{"formula": "trigonal CsLiZnF6 (cesium lithium zinc fluoride)", "sg": "P312", "case": "+4.5% shear strain between [11-20] and [1-100]", "xc": "r²SCAN", "remark": "doubtful: two programs disagree under PBEsol", "shortest distance from Zn to its first shell of neighbours [Å]": 1.872}